crystal & symmetry & functional & remark & result \\
\hline
AcBIr & Cmce, no. 64 & PBE & - & magnetic moment 0.00 μB per formula unit \\
Ruddlesden-Popper O4Sr2Ti & - & r²SCAN+rVV10 & - & total spin moment per formula unit 0.00 μB \\
B2GdIr3 & P6/mmm, no. 191 & r²SCAN & the magnetic order is undecided & total magnetic moment 7.30 μB per formula unit \\
GaIn2Sn & P4/mmm, no. 123 & r²SCAN+rVV10 & - & total magnetic moment 0.00 μB per formula unit \\